Simulation summary

crystal  space group  functional  result
VSi₂O₂N₂  P3̄m1, trigonal  r2SCAN+rVV10  unit cell volume 70.91 Å³; number of formula units Z 1
TiMoPtCu  Pmmm, orthorhombic  DFT (PBEsol)  unit cell volume (4 atoms) 56.47 Å³
Al₄As₃Sb  R3m, rhombohedral  r2SCAN meta-GGA  volume of the unit cell (hexagonal axes) 586.9 Å³; number of formula units Z 3
ordered In₀.₅Al₀.₅Te  R3m, rhombohedral  DFT-LDA  unit cell volume (hexagonal axes) 325.3 Å³; number of atoms in the cell 12
ZrSn₂O₄  P2₁/c, monoclinic  r2SCAN+rVV10  unit cell volume (28 atoms) 441.6 Å³
Ti₄ZrS₅Se₅  P3m1, trigonal  r2SCAN+rVV10  unit cell volume 320.8 Å³; number of formula units Z 1
SrCo2Al9  I41/amd  r2SCAN meta-GGA  volume of the unit cell (Z = 4) 770.4 Å³
VRh₆Zn  P4/mmm, tetragonal  r2SCAN meta-GGA  unit cell volume (8 atoms) 108.4 Å³
rhombohedral Bi2Se3  R-3m  r2SCAN+rVV10  volume of the conventional unit cell (hexagonal axes, 15 atoms) 436.4 Å³
TiMnRuAl  F4̄3m, cubic  r2SCAN meta-GGA  cell volume (16 atoms) 223.7 Å³
rock-salt InN  Fm-3m  revPBE  unit cell volume 106.0 Å³; number of atoms in the cell 8
Au2PdIn  P4/mmm  r2SCAN meta-GGA  cell volume V 69.84 Å³; number of atoms in the cell 4
Zr6RuPb2  P-62m  r2SCAN meta-GGA  cell volume (Z = 1) 202.0 Å³
Cs2CePd3F12  R-3m  r2SCAN meta-GGA  unit cell volume (hexagonal axes, 54 atoms) 1004 Å³; volume per atom 18.60 Å³
InAl₅N₆  Cm, monoclinic  r2SCAN meta-GGA  unit cell volume 268.2 Å³; number of atoms in the cell 24
GeSiN₂O  Cc, monoclinic  DFT (PBEsol)  unit cell volume (Z = 4) 257.8 Å³
BaAl₂ZrO₆  P4/mmm, tetragonal  WC  cell volume V (Z = 1) 104.8 Å³
TiW₂C₃  R3̄m, rhombohedral  r2SCAN meta-GGA  cell volume (hexagonal axes) 182.5 Å³; number of atoms in the cell 18; volume per atom 10.14 Å³
RePt₅  Cmmm, orthorhombic  r2SCAN meta-GGA  unit-cell volume (12 atoms) 181.6 Å³
AgI  Fm-3m  DFT (PBE)  unit cell volume 233.2 Å³; number of formula units Z 4; volume per atom 29.15 Å³
HfMoS₄  P6̄m2, hexagonal  optB88-vdW  volume of the conventional unit cell (Z = 1) 120.4 Å³
CaNi₂AlSi  I4̄m2, tetragonal  DFT (PBEsol)  conventional cell volume (Z = 2) 155.0 Å³; volume per atom 15.50 Å³
Ru₃Al₂Si  P3̄m1, trigonal  PET-OMAD-S (machine-learned potential)  unit cell volume 76.53 Å³; number of formula units Z 1; volume per atom 12.75 Å³
Pt₄GeSi  C2/m, monoclinic  DFT (PBEsol)  volume of the conventional unit cell 189.6 Å³; number of formula units Z 2; volume per atom 15.80 Å³
MgAl₂Se₂Te₂  C2, monoclinic  r2SCAN meta-GGA  cell volume 408.3 Å³; number of atoms in the cell 14
Sn₂GeSi₇  Imm2, orthorhombic  r2SCAN meta-GGA  conventional cell volume 459.2 Å³; number of formula units Z 2
RbGdS₂  R3̄m, rhombohedral  PET-OMat-S+D3(BJ) (machine-learned potential)  volume of the conventional unit cell (hexagonal axes) 326.7 Å³; number of atoms in the cell 12
CsLiSO₄ (cesium lithium sulfate)  Pnma, orthorhombic  rVV10  conventional cell volume (28 atoms) 448.8 Å³; volume per atom 16.03 Å³
C14 HfAl2  P63/mmc  MACE-MPA-0 (machine-learned potential)  unit cell volume (Z = 4) 208.5 Å³
La4WAs2Te  P2/m  DFT (PBEsol)  unit cell volume 233.2 Å³; number of formula units Z 1
spinel zinc indate  -  r2SCAN meta-GGA  unit-cell volume 711.1 Å³; number of formula units Z 8; volume per atom 12.70 Å³
ScAu₂  I4/mmm, tetragonal  PET-OMAD-S (machine-learned potential)  unit cell volume 106.8 Å³; number of formula units Z 2